Calculated properties

compound & space group & method & rms displacement at 298 K (Ge, a) [Å] & rms displacement at 298 K (Ge, b) [Å] & rms displacement at 298 K (Ge, c) [Å] & rms displacement at 298 K (O, a) [Å] & rms displacement at 298 K (O, b) [Å] & rms displacement at 298 K (O, c) [Å] \\
\hline
Ga₂NiGeO₆ & No. 15 & r2SCAN+U & 0.059 & 0.057 & 0.052 & 0.075 & 0.071 & 0.067 \\